First-principles data

Q: What does HSE06 give for a neutral P-on-Al antisite (next to 3 As and 1 P) in GaAl3P2As2 (R3m) (32-atom supercell, referenced to the pure elements) (remark: doubtful: it includes the strain energy of another functional's geometry)?
A: The defect formation energy is 3.34 eV.

Q: What does r2SCAN+rVV10 give for Na3AcS3 (R-3)?
A: The energy above the hull (EAH) is 49 meV per atom, the cohesive energy E_c is 4.05 eV per atom, the mass density is 3.47 g/cm^3 and the ΔE_f with SOC is -1.700 eV per atom.

Task: estimate the r²SCAN result for the (11-20) surface of Co3PtNi2 (P3m1) (thickness t = 6.4 Å).
Answer: net magnetic moment μ 1.31 μB/atom

Q: What does r²SCAN give for K2NaNpO5 (Immm)?
A: The enthalpy of formation is -2.32 eV per atom.